Simulation summary

[AM05] Pb₃Hg₃Se₅Te (P3m1): volume of the conventional unit cell (12 atoms) = 420.8 Å³, volume per atom = 35.07 Å³
[r²SCAN] TiMn (Pm-3m): volume of the conventional unit cell = 27.78 Å³, number of formula units Z = 1